{"formula": "TlHg3F7", "sg": "C2/m", "xc": "r²SCAN", "avg. Bader charge (Tl) [e]": 0.93, "avg. Bader charge (Hg) [e]": 1.33, "avg. Bader charge (F) [e]": -0.70}